Computed values

high-temperature BaGeO$_3$(001)/hexagonal WSe$_2$(0001)
functional: r²SCAN+rVV10 with HSE06 band edges
VBO (BaGeO$_3$ − WSe$_2$): -1.77 eV
CBO (BaGeO$_3$ − WSe$_2$): 2.32 eV

tetragonal Ba$_4$As$_2$O(001)/cubic InAs(110)
functional: r²SCAN+rVV10 with HSE06 band edges
VBO (Ba$_4$As$_2$O − InAs): 0.318 eV
CBO (Ba$_4$As$_2$O − InAs): 1.16 eV

orthorhombic AlGaN$_2$(100) [wurtzite (11-20)]/trigonal Sm$_2$O$_2$S(01$\bar{1}$1)
functional: r²SCAN+rVV10 with HSE06 band edges
remark: 4f levels left out
VBO (AlGaN$_2$ − Sm$_2$O$_2$S): -0.18 eV
CBO (AlGaN$_2$ − Sm$_2$O$_2$S): 0.28 eV

cubic Lu$_2$Ti$_2$O$_7$(110)/cubic ZnSe(110)
functional: r²SCAN+rVV10 with HSE06 band edges
VBO (Lu$_2$Ti$_2$O$_7$ − ZnSe): -2.33 eV
CBO (Lu$_2$Ti$_2$O$_7$ − ZnSe): -0.398 eV